YMnNiGe2 (F222) was studied in r2SCAN meta-GGA, where its electronic DOS in a window of about ±0.4 eV centered on the Fermi energy equals 0.406 states/eV per atom, its electron spin polarization in an energy window around E_F equals -4.91 % and its highest spin magnetic moment among all atomic sites equals 3.657 μ_B.
Hf8NiCo3 (P4/mmm) (under biaxial strain of +0.75% in the (001) plane) was studied in DFT (PBEsol), where its electronic DOS in a window of about ±0.4 eV centered on the Fermi energy equals 1.026 states/eV per atom, its electron spin polarization in an energy window around E_F equals -8.88 %, its highest spin magnetic moment among all atomic sites equals 0.549 μ_B, its strain energy per atom equals 1.275 meV atom⁻¹ and its mean in-plane stress σ_∥ (positive = tensile) equals 1.647 GPa.
K3RbF8 (Immm) was studied in HSE06 hybrid DFT (remark: doubtful: the average over energy may be far from the value at the Fermi level itself, and can even change the other way), where its electronic DOS in a window of about ±0.4 eV centered on the Fermi energy equals 0.823 states/eV per atom.
Ti4Co3IrRh4 (P2/c) was studied in HSE06 hybrid DFT, where its electronic DOS in a window of about ±0.4 eV centered on the Fermi energy equals 0.480 states/eV per atom.